[HSE06+D3] LaSI (lanthanum sulfide iodide) [R-3m, rhombohedral]: conventional cell volume (hexagonal axes) = 599.4 Å³, number of formula units Z = 6
[r2SCAN] Mn2Fe4Ga2H [P4/mmm, tetragonal]: conventional cell volume = 101.3 Å³, number of formula units Z = 1, volume per atom = 11.26 Å³